According to r²SCAN+rVV10, C18H8F2S2 (space group P21/c) has a field gradient Vzz (S) of -19.4 ×10²¹ V/m², a field gradient's asymmetry (S) of 0.99, a quadrupole coupling size (S) of 32.6 MHz, a highest NQR line (S) of 18.7 MHz, a field gradient Vzz (F) of 27.6 ×10²¹ V/m² and a field gradient's asymmetry (F) of 0.15.
At the r2SCAN level, calcium zinc oxide (CaZn3O4) (space group Cm) shows a mean phonon frequency (Ca) of 258 cm-1, a mean phonon frequency (Zn) of 176 cm-1 and a mean phonon frequency (O) of 420 cm-1.
According to r²SCAN+rVV10, sodium barium tantalum sulfide (NaBa3TaS6) (space group R-3c) (temperature: 600 K) has a frequency below which heat is carried (50%) of 34 cm-1 and a frequency below which heat is carried (90%) of 93 cm-1.
At the r²SCAN+rVV10 level, glassy Si-Ba-Al-O-N (cation ratio Si:Ba:Al = 74:17:9, N/(N+O) = 0.44) (remark: a learned potential made the glass) shows a density of 3.311 g/cm³, a Young's modulus of 101.530 GPa, a mean coordination of the cations of 4.569, a mean bond length of 2.027 Å and a formation energy of -2.181 eV/atom.
At the r2SCAN level, LaMgPd2 intermetallic (space group Pmmn) shows a width of hyperbolic range of 0.22 eV and a mean interband ε2 from 800 to 2500 nm of 34.
At the r2SCAN level, calcium palladium copper antimonide (Ca2PdCuSb2) (space group P-6m2) shows a plasma frequency of 3.69 eV, a rms Fermi velocity of 6.88 ×10⁵ m/s, a resistivity times mean free path of 27.9 ×10⁻¹⁶ Ω m², a lowest plasma frequency of 0.68 eV, a highest plasma frequency of 4.50 eV and a resistivity times mean free path along best axis of 19.3 ×10⁻¹⁶ Ω m².
At the r²SCAN+rVV10 with HSE06 band edges level, the molybdenum self-interstitial (Mo_{i}) in 2H-molybdenum(IV) selenide (space group P63/mmc) (at the chemical potential limit most favorable to the defect) shows a formation energy with Fermi level at valence band top (charge -4) of 10.66 eV.
At the r2SCAN level, Y3Mg3Ir2Ag (space group P-62m) shows a states at Fermi level with spin-orbit coupling of 0.62 per eV per atom.
According to HSE06, the (10-10) facet of scandium palladium phosphide (ScPdP) (space group P-62m) (22.6 Å thin film) has a calculated band gap of 0.0 eV.
According to PBEsol, Y2O2ClI (space group P4mm) has a shear modulus (Hill average) of 23.97 GPa, a Young's modulus (Hill average) of 57.28 GPa, an elastic constant C11 of 146.3 GPa, an elastic constant C12 of 30.63 GPa and an elastic constant C13 of 14.72 GPa.
At the r2SCAN level, yttrium hafnium copper germanide (Y2HfCu4Ge4) (space group Immm) shows a volume of 17 Å³ per atom.
According to HSE06, the (001) facet of hafnium titanium nickel antimonide (HfTi2Ni4Sb4) (space group I-42m) (HfSb2 termination above 2 Ni, from the bulk band edges) has a surface electron affinity of 4.0 eV.
According to r2SCAN, Ni8InSn2 intermetallic (space group Immm) has a calculated band gap of 0.0 eV.
At the HSE06 level, a random alloy of Cu2ZnSn0.25Ge0.75S4 (space group Pmn21) shows a calculated band gap with spin-orbit coupling of 1.61 eV and a calculated gap bowing of 0.13 eV.
At the r2SCAN level, fcc praseodymium (space group Fm-3m) shows a states at the Fermi level per eV per atom of its element (Pr 5d) of 1.27.
At the r²SCAN with HSE06 band edges level, substitutional fluorine on the sulfur site (F_{S}) in stannic sulfide (SnS2) (space group Fd-3m) (remark: further charges may be stable) shows a unpaired electrons (charge +1) of 0.00 and a unpaired electrons (charge 0) of 1.
At the HSE06 level, cesium gold thorium selenide (Cs2Au2ThSe4) (space group C2/m) shows a calculated least direct gap of 1.57 eV, a calculated band gap with spin-orbit coupling of 1.55 eV and a calculated least direct gap with spin-orbit coupling of 1.55 eV.
According to r2SCAN, niobium(II) oxide (NbO) (space group Pm-3m) has a shear modulus of 158 GPa, a Young's modulus of 394 GPa, a Poisson ratio of 0.25, a density of 7.23 g/cm³, a hydrostatic bulk modulus of 260 GPa and a universal anisotropy index of 0.48. Measurements on it find a density of 7.3 g/cm³ (cubic, theoretical density).
According to r²SCAN+rVV10, cesium rubidium silver chloride (Cs2Rb3AgCl6) (space group C2/m) has an energy above hull of 72 meV/atom, a cohesive energy of 3.22 eV/atom and a density of 3.32 g/cm³.
According to r²SCAN+U, BaFe2(PO4)2 (space group P1) has a highest phonon frequency of 1170 cm-1, a highest longitudinal phonon frequency at gamma of 1169 cm-1, a mean phonon frequency of 441 cm-1, a Debye temperature of the mean phonon frequency of 846 K, a widest phonon gap of 297 cm-1 and a zero point energy of 82.0 meV/atom.
According to r²SCAN+SOC, In substituting for Ge (next to 1 Ge and 3 Si) in Ge3Si7C2 (space group P3m1) (1 in 12) (remark: doubtful: it includes the strain energy of another functional's geometry) has a substitution energy of 1.5 eV.
According to r²SCAN with HSE06 band edges, Nd on Ag's site in MgAgSb (space group I-4c2) (site 4a at 0 0 0.25, in the growth that favours it most) (remark: further charges may be stable) has a formation energy with Fermi level at valence band top (charge +2) of 2.17 eV and a formation energy with Fermi level at valence band top (charge +1) of 2.38 eV.
According to r2SCAN, TaNbO5 (space group Pnma) has a mean Bader charge (Ta) of 2.90 e, a mean Bader charge (Nb) of 2.99 e and a mean Bader charge (O) of -1.18 e.
According to r²SCAN+rVV10, a film of CsAu (110) (Pm-3m) on Mg2Sn (110) (Fm-3m), lattice match 2 has a work of separation of 0.744 J/m², a shortest distance across of 2.68 Å and an interface dipole of -2.00 eV.